- triclinic Ba(PF6)F (P-1), valence-band holes: r2SCAN + SOC absolute Seebeck coefficient S(T = 600 K) at doping level N = 1e+18 cm⁻³ 745 μV K⁻¹, absolute Seebeck coefficient S(T = 600 K) at doping level N = 1e+19 cm⁻³ 546 μV K⁻¹, absolute Seebeck coefficient S(T = 600 K) at doping level N = 1e+20 cm⁻³ 347 μV K⁻¹, absolute Seebeck coefficient S(T = 600 K) at doping level N = 1e+21 cm⁻³ 137 μV K⁻¹
- YBiO3 (Pnma), holes: HSE06 + SOC absolute Seebeck coefficient S(T = 600 K) at doping level N = 1e+18 cm⁻³ 646 μV K⁻¹, absolute Seebeck coefficient S(T = 600 K) at doping level N = 1e+19 cm⁻³ 448 μV K⁻¹, absolute Seebeck coefficient S(T = 600 K) at doping level N = 1e+20 cm⁻³ 255 μV K⁻¹, absolute Seebeck coefficient S(T = 600 K) at doping level N = 1e+21 cm⁻³ 102 μV K⁻¹
- rhombohedral CdSe (R3m), electrons as charge carriers: HSE06 + SOC absolute Seebeck coefficient S(T = 600 K) at doping level N = 1e+18 cm⁻³ -309 μV K⁻¹, absolute Seebeck coefficient S(T = 600 K) at doping level N = 1e+19 cm⁻³ -135 μV K⁻¹
- orthorhombic CaLa2O4 (Pnma), electrons as charge carriers: r2SCAN + SOC absolute Seebeck coefficient S(T = 600 K) at doping level N = 1e+18 cm⁻³ -621 μV K⁻¹, absolute Seebeck coefficient S(T = 600 K) at doping level N = 1e+19 cm⁻³ -424 μV K⁻¹, absolute Seebeck coefficient S(T = 600 K) at doping level N = 1e+20 cm⁻³ -233 μV K⁻¹, absolute Seebeck coefficient S(T = 600 K) at doping level N = 1e+21 cm⁻³ -67 μV K⁻¹